First-principles data

| compound | space group | case | theory | remark | result | lab value |
|---|---|---|---|---|---|---|
| As1 La4 S2 Sb1 | P2/m, No. 10 | - | r²SCAN+rVV10 | - | volume-normalized absorption cross section of a small nanosphere in water (400–700 nm) 11 μm²/μm³; volume-normalized absorption cross section of a small nanosphere in water (700–1350 nm) 18 μm²/μm³ | - |
| C14H14N2O4S | P-1 | - | r²SCAN+rVV10 | - | electric field gradient Vzz at S 6.77 ×10²¹ V/m²; asymmetry parameter of the electric field gradient at S 0.13; S quadrupolar coupling constant CQ (absolute value) 11.4 MHz; highest ν_NQR(S) 5.70 MHz | - |
| lithium hexafluoroantimonate(V) | R-3, No. 148 | S atom occupying a F lattice site, at the defect's most favorable μ limit | r²SCAN with HSE06 band edges | further charges may be stable | ΔEf(q = +3) with the Fermi energy at the VBM -5.90 eV; ΔEf(q = +2) with the Fermi energy at the VBM -3.89 eV; ΔEf(q = +1) with the Fermi energy at the VBM -1.07 eV; ΔEf(q = 0) with the Fermi energy at the VBM 2.37 eV; ΔEf(q = -1) with the Fermi energy at the VBM 8.29 eV | - |
| Bi2 Br9 Cs2 Rb1 | P321, No. 150 | - | r²SCAN+rVV10 shifted to the HSE06 gap | - | absorption threshold for vertical transitions at α = 1 μm⁻¹ 3.29 eV; theoretical absorption onset relative to the band gap 0.07 eV; absorption threshold for vertical transitions at α = 10 μm⁻¹ 3.57 eV; 589 nm absorption coefficient due to k-conserving transitions 0.00 per μm; ideal solar conversion efficiency of a 0.5 micron thick PV cell without phonon-assisted absorption 2.2 % | - |
| As1 Br1 H4 | P4/nmm, No. 129 | - | r²SCAN+D3(BJ) | doubtful: two programs disagree under rev-vdW-DF2 | hole effective mass (harmonic mean over directions) 1.516 m₀ | - |
| Ga1 In6 N8 Y1 | P3m1, No. 156 | - | PBEsol | - | frequency of the lowest Γ-point optical mode (negative values denote imaginary frequencies) 31.47 1/cm; average lattice thermal conductivity at 300 K 35.41 W/(m K); in-plane (⊥ c) lattice thermal conductivity at 300 K 43.48 W/(m K); lattice thermal conductivity κL along c at 300 K 19.27 W/(m K); orientation-averaged phonon thermal conductivity at 300 K for isotopically pure material 35.78 W/(m K) | - |
| F5 Fe1 Rb2 | P4/mmm, No. 123 | - | r²SCAN+U | - | convex hull distance ΔE_hull 18 meV/atom; density ρ 3.49 g/cc | - |
| Al4 Ir3 La2 Mg1 | P-4m2, No. 115 | - | r2SCAN | - | Fermi-level density of states g(EF) in the presence of SOC 0.65 per eV per atom; cohesive energy including spin-orbit coupling 5.04 eV atom⁻¹ | - |
| Ni2 Pd1 Pt1 Si2 | P4mm, No. 99 | - | LDA | - | volume per atom 12.2 Å3/atom | - |
| C2H8N2 | P21/c | at 2 GPa | DSH | - | theoretical minimum direct energy gap 8.158 eV | - |
| RhSi/N-terminated diamond (001) interface | - | - | r2SCAN | - | energy per unit interface area 3.48 J m-2 | - |
| Rh2 Sb1 Sc1 | Fm-3m, No. 225 | - | r2SCAN | - | ε″ (interband, 3 eV) 19; ε″ (interband, 5 eV) 11 | - |
| Nb2 Ti6 V1 | C2/m, No. 12 | - | r2SCAN | - | average Ti Bader charge 0.44 e; average Nb Bader charge -0.83 e; average V Bader charge -0.99 e | - |
| Al2 Ge1 S1 | I-42d, No. 122 | negative charge carriers (e⁻) | r²SCAN + SOC | - | peak τ-scaled power factor σS²/τ at 300 K under the constraint abs(S) ≥ 100 μV K⁻¹ 5.0 ×10¹⁰ W/(m K² s); peak τ-scaled power factor σS²/τ at 600 K under the constraint abs(S) ≥ 100 μV K⁻¹ 18 ×10¹⁰ W/(m K² s) | - |
| InGaAs2 covered by a-Al0.6Sc0.4O1.5 | - | - | r²SCAN with hybrid band edges | a learned potential made the glass; this method failed its lab check | conduction band offset (Al0.6Sc0.4O1.5 minus InGaAs2) 2.915 eV; valence band offset (barrier for holes from InGaAs2 into Al0.6Sc0.4O1.5) 3.08 eV | - |
| Mg3 Zr1 | P4/nmm, No. 129 | - | r2SCAN | elastically unstable | 11 component of the elastic stiffness tensor in Voigt notation 107 GPa; 12 component of the elastic stiffness tensor in Voigt notation 10.9 GPa; 13 component of the elastic stiffness tensor in Voigt notation 31.8 GPa; 33 component of the elastic stiffness tensor in Voigt notation 73.7 GPa; 44 component of the elastic stiffness tensor in Voigt notation 26.4 GPa; 66 component of the elastic stiffness tensor in Voigt notation -1.5 GPa | - |
| As1 Ga2 In2 N3 | Pmm2, No. 25 | (010)-plane biaxial strain: +1.2% | PBEsol | - | frequency of the lowest Γ-point optical mode (negative values denote imaginary frequencies) 58.68 1/cm | - |
| C5 Mo1 Ti4 | R-3m, No. 166 | W atom occupying a Ti lattice site (site 1 of 2), substituted fraction x = 1/16 | r2SCAN | - | a 3.056 Å; lattice parameter c 37.63 Å; mean dopant–neighbour distance over the 6 closest atoms 2.155 Å; ΔV_atom/V_atom -0.064 % | - |
| Eu2 Pb1 S3 | P-3m1, No. 164 | - | r²SCAN+rVV10 | - | average atomic basin volume of lead from Bader analysis 24.6 Å³; average atomic basin volume of europium from Bader analysis 19.8 Å³; average atomic basin volume of sulfur from Bader analysis 29.8 Å³ | - |
| B2 TiCo | - | - | TPSS | - | volume per atom 13.0 Å3/atom | - |
| Dy1 K3 O8 V2 | P-3m1, No. 164 | - | r2SCAN | - | electron DOS effective mass 2.8 m₀; effective density of states at the conduction band edge at 300 K 1.2e+20 cm^-3; energy separation to the next conduction band 0.00 eV; mh* 3.4 m₀; hole DOS effective mass 9.6 m₀; valence band effective density of states Nv at 300 K 7.5e+20 cm^-3 | - |
| In9 La2 Y1 | P4/mmm, No. 123 | - | r2SCAN | - | volume per atom 26.2 Å3/atom | - |
| Ag2 Cd1 Cl6 Sr1 | R3, No. 146 | - | HSE06 | without LO-TO splitting | highest Γ-point phonon frequency 241 1/cm | - |
| Ge1 Li4 Pb1 Sr2 | Pmm2, No. 25 | - | r2SCAN | - | nearest-neighbour spacing d(Li–Li) 2.60 Å; Li–Ge nearest-neighbor distance 2.70 Å; Li–Pb nearest-neighbor distance 2.84 Å; Sr–Ge nearest-neighbor distance 3.30 Å | - |
| Mg3N2 | P63/mmc | - | r2SCAN | - | formation energy -0.85 eV atom⁻¹ | Mg3N2 (Ia-3): formation enthalpy = -461.2 kJ/mol (298 K) |
| Ti2N (210) (P42/mnm) grown on MoC (10-10) (P-6m2), coincidence cell 2 | - | - | r²SCAN+rVV10 | - | ideal work of separation (W_sep) 5.30 J m-2; shortest distance across the interface 1.95 Å; Φ(Ti2N) − Φ(MoC) -1.27 eV | - |
| Ca2ZnSi3 | Imm2 | - | r2SCAN | - | L* value 68; color coordinate a* 2; b* (CIELAB color) -4; chroma C* 5 | - |
| Ti3NbGa2 | P-3m1 | - | r2SCAN | - | logarithmic volume derivative of the magnetic moment 5.51; modulus of hydrostatic compression 136 GPa | - |
| Ga15 S16 Sb1 | P3m1, No. 156 | - | HSE06+D3 | - | theoretical band gap 0.07 eV | - |
| Cd6 S1 Te5 | C222, No. 21 | neutral Te vacancy (site 1 of 3), supercell of 24 atoms | r2SCAN | - | average outward breathing displacement of the defect's nearest neighbours -0.074 Å; maximum change in position of a host atom 1.042 Å | - |
| silver gallium germanium sulfide | I-4, No. 82 | Mg atom occupying a Ga lattice site | r²SCAN with HSE06 band edges | further charges may be stable | unpaired-spin count for q = 0 1; unpaired-spin count for q = -1 0.00 | - |
| Zr2Ni (101) (I4/mcm) grown on NiSb (10-10) (P63/mmc) | - | - | r²SCAN+rVV10 | - | ideal work of separation (W_sep) 3.07 J m-2; shortest distance across the interface 2.53 Å; Φ(Zr2Ni) − Φ(NiSb) -1.15 eV | - |